First-principles data

Formula, Space group, Functional, Result
tetragonal Ba₂CaSe₂F₂, P4̄m2, MS0, cell volume V 190.5 Å³; number of atoms in the cell 7
hexagonal WCu₅, P6₃22, PBE, cell volume V 153.5 Å³; number of atoms in the cell 12; volume per atom 12.79 Å³
trigonal InGa₄BP₆, P3m1, LDA, cell volume V 229.5 Å³; number of atoms in the cell 12
orthorhombic HfSnO₄, Cmmm, HSE06, cell volume V (12 atoms) 148.0 Å³
rhombohedral BaLaMn₂O₆, R3̄, PBE+U, "cell volume V (hexagonal axes, Z = 6) 791.4 Å³"
monoclinic In₂NCl₂, C2/m, r2SCAN+rVV10, cell volume V (20 atoms) 543.8 Å³; volume per atom 27.19 Å³
monoclinic Hg₃TeSe₂, Cc, HSE06+D3, cell volume V 716.2 Å³; number of atoms in the cell 24
cubic ScCdPt₄, F4̄3m, r2SCAN, cell volume V (Z = 4) 417.3 Å³